DFT results

SCAN gives ordered Cd0.5Hg0.5Se (space group R3m, rhombohedral) a cell volume V (hexagonal axes) of 694.2 Å³ and a number of atoms in the cell of 24.

PBEsol predicts that half-Heusler NiDySb has a cell volume V (12 atoms) of 246.7 Å³.

PBE gives Pd5Pt4Pb (space group Cmmm) a cell volume V of 323.6 Å³, a number of atoms in the cell of 20 and a volume per atom of 16.18 Å³.

PET-OMat-S (machine-learned potential) gives GaGe2Bi (space group I-42d, tetragonal) a cell volume V (Z = 4) of 461.0 Å³.

PBEsol predicts that rock-salt ZnO (space group Fm-3m) has a cell volume V (Z = 4) of 78.08 Å³ and a volume per atom of 9.761 Å³.

r2SCAN+D3(BJ)-ATM gives Cd2Sb2O7 (space group Fd-3m) a cell volume V of 1086 Å³ and a number of atoms in the cell of 88.

HSE06 gives Bi2ScYO8 (space group P2, monoclinic) a cell volume V (12 atoms) of 157.6 Å³.

PET-OMat-S (machine-learned potential) predicts that IrRu (space group Pmma, orthorhombic) has a cell volume V (4 atoms) of 56.52 Å³.

r2SCAN predicts that Zr3HfSe8 (space group P-43m, cubic) has a cell volume V of 287.0 Å³, a number of formula units Z of 1 and a volume per atom of 23.92 Å³.

PBEsol predicts that AlCuAgCo (space group Pmmm, orthorhombic) has a cell volume V (Z = 1) of 51.27 Å³ and a volume per atom of 12.82 Å³.

r2SCAN+rVV10 predicts that CuSr2O2Cl (space group R-3m, rhombohedral) has a cell volume V (hexagonal axes, 18 atoms) of 377.0 Å³.

AFQMC predicts that BaKP (space group F-43m, cubic) has a cell volume V (12 atoms) of 436.3 Å³.

r2SCAN predicts that TaHf2C2P (space group P63mc, hexagonal) has a cell volume V (12 atoms) of 163.6 Å³.

PBEsol gives ZnBe2SSe2 (space group Cmc21, orthorhombic) a cell volume V (24 atoms) of 421.8 Å³.

r2SCAN predicts that NiLiO2 (space group I41/amd, tetragonal) has a cell volume V of 127.4 Å³, a number of formula units Z of 4 and a volume per atom of 7.960 Å³.

vdW-DF-C09 predicts that hexagonal close-packed Ag has a cell volume V of 33.82 Å³ and a number of atoms in the cell of 2.

r2SCAN predicts that AuCu4Ca2As3 (space group P-4m2, tetragonal) has a cell volume V (Z = 1) of 176.8 Å³.

r2SCAN predicts that GaZn2SbN4 (space group Pna21, orthorhombic) has a cell volume V (Z = 4) of 398.1 Å³.

SevenNet-l3i5 (machine-learned potential) predicts that Ga3Y6In2Si (space group I4mm, tetragonal) has a cell volume V (Z = 2) of 569.2 Å³.

r2SCAN gives VNbP (space group Pnma, orthorhombic) a cell volume V of 167.4 Å³ and a number of formula units Z of 4.

r2SCAN gives Cu2ScY2 (space group P4/mbm, tetragonal) a cell volume V (Z = 2) of 222.2 Å³ and a volume per atom of 22.22 Å³.

PBEsol predicts that Al2PAs (space group P1) has a cell volume V of 347.2 Å³, a number of atoms in the cell of 16 and a volume per atom of 21.70 Å³.

MACE-MPA-0 (machine-learned potential) predicts that L10 PtFe has a cell volume V of 28.16 Å³ and a number of atoms in the cell of 2.

r2SCAN predicts that Si2CGe (space group Cmm2, orthorhombic) has a cell volume V (Z = 8) of 481.4 Å³.

PET-MAD-S 1.6+D3(BJ) (machine-learned potential) predicts that InSc2Y2N5 (space group C2/m, monoclinic) has a cell volume V (20 atoms) of 256.6 Å³ and a volume per atom of 12.83 Å³.

PET-MAD-S 1.6 (machine-learned potential) gives ZnPb4S3Se2 (space group I4mm, tetragonal) a cell volume V (20 atoms) of 528.6 Å³ and a volume per atom of 26.43 Å³.

r2SCAN+rVV10 predicts that EuK2GeSe5 (space group P21/c, monoclinic) has a cell volume V (Z = 4) of 1022 Å³ and a volume per atom of 28.39 Å³.

r2SCAN predicts that Ga5Zn4Au2Ca3 (space group Immm, orthorhombic) has a cell volume V (Z = 2) of 527.2 Å³.

PBEsol predicts that Hf2TiLiO6 (space group I4/m, tetragonal) has a cell volume V of 196.9 Å³, a number of formula units Z of 2 and a volume per atom of 9.844 Å³.

PBEsol gives Al2Na2OSe3 (space group C2, monoclinic) a cell volume V (Z = 2) of 348.3 Å³ and a volume per atom of 21.77 Å³.

PET-OMAD-S (machine-learned potential) predicts that ordered Mg0.25Cd0.75O (space group P-4m2, tetragonal) has a cell volume V of 120.1 Å³, a number of atoms in the cell of 8 and a volume per atom of 15.01 Å³.

r2SCAN predicts that Pd3NiSi4 (space group P21/m, monoclinic) has a cell volume V of 225.4 Å³ and a number of atoms in the cell of 16.